Simulation summary

At the PBE+D3(BJ) level, 1T'-TaTe2 in C2/m shows a cell volume V (Z = 6) of 454.0 Å³ and a volume per atom of 25.22 Å³.

At the r2SCAN+U level, MnFeSc2O6 in P31m shows a cell volume V (Z = 3) of 331.8 Å³ and a volume per atom of 11.06 Å³.

At the MACE-MPA-0 (machine-learned potential) level, TiO₂ in P4₂/nmc, No. 137 shows a cell volume V (Z = 2) of 62.84 Å³.

At the GFN1-xTB (tight binding) level, SnSi₁₁ in C2, No. 5 shows a cell volume V (Z = 2) of 542.4 Å³ and a volume per atom of 22.60 Å³.